Simulation summary

| Crystal | Symmetry | Functional | Result |
|---|---|---|---|
| HoTmO₂(CN₂) | P3m1 | r²SCAN | nearest neighbours (C–N) 1.23 Å; nearest neighbours (Tm–O) 2.19 Å; nearest neighbours (Ho–O) 2.20 Å |
| Ac₃Al₄Si₆ (actinium aluminum silicide) | P3̄m1 | r²SCAN | nearest neighbours (Si–Si) 2.46 Å; nearest neighbours (Al–Si) 2.53 Å; nearest neighbours (Ac–Si) 3.21 Å |
| SrHfPd2 | P4/mmm | r²SCAN | nearest neighbours (Hf–Pd) 2.80 Å; nearest neighbours (Sr–Pd) 3.34 Å |
| SCl₂ | P2₁2₁2₁ | r²SCAN+rVV10 | nearest neighbours (S–Cl) 2.02 Å |
| MnSc2NpO8 | Cmmm | r²SCAN | nearest neighbours (Mn–O) 1.89 Å; nearest neighbours (Np–O) 2.00 Å; nearest neighbours (Sc–O) 2.03 Å |
| NbNiGa intermetallic | P6̄m2 | r²SCAN | nearest neighbours (Ni–Ga) 2.40 Å; nearest neighbours (Nb–Ni) 2.79 Å |
| Ti₅TaSn₂ intermetallic | I4/mmm | r²SCAN | nearest neighbours (Ti–Ta) 2.84 Å; nearest neighbours (Ti–Ti) 2.84 Å; nearest neighbours (Ti–Sn) 2.91 Å |
| ScMn₁₀Si₂ (scandium manganese silicide) | Cmcm | r²SCAN | nearest neighbours (Mn–Si) 2.43 Å; nearest neighbours (Mn–Mn) 2.44 Å; nearest neighbours (Sc–Mn) 2.94 Å |
| CaCu₅In intermetallic | I4̄m2 | r²SCAN | nearest neighbours (Cu–Cu) 2.44 Å; nearest neighbours (Cu–In) 2.55 Å; nearest neighbours (Ca–Cu) 2.90 Å |
| Sc2MnSi2 | P4/mbm | r²SCAN | nearest neighbours (Si–Si) 2.43 Å; nearest neighbours (Mn–Si) 2.54 Å; nearest neighbours (Sc–Si) 2.71 Å |
| Ag₂Au₄Sb (silver gold antimonide) | I4/mmm | r²SCAN | nearest neighbours (Ag–Ag) 2.78 Å; nearest neighbours (Au–Au) 2.86 Å; nearest neighbours (Au–Sb) 2.91 Å |
| NiIr2Zn8 | Immm | r²SCAN | nearest neighbours (Zn–Zn) 2.51 Å; nearest neighbours (Ni–Zn) 2.52 Å; nearest neighbours (Ir–Zn) 2.54 Å |